DFT results

At the r²SCAN level, Y2SiO4(CO3) [P-1] (at 300 K) shows a κ<sub>ph</sub> ∥ a of 5.2 W/(m·K), a κ<sub>L</sub> along b of 4.6 W/(m·K) and a lattice part of the thermal conductivity along c of 4.1 W/(m·K).

According to r2SCAN+U, Ca<sub>2</sub>LaMn<sub>2</sub>FeO<sub>9</sub> [No. 165] has a calculated direct band gap of 2.12 eV.